Simulation summary

GGA-PBEsol predicts that hexagonal SrCu (P6₃/mmc) has a volume of the unit cell of 238.1 Å³, a number of formula units Z of 4 and a volume per atom of 29.76 Å³.
HISS predicts that monoclinic Na₂MoO₂Te₂ (C2/c) has a volume of the unit cell of 784.8 Å³ and a number of formula units Z of 4.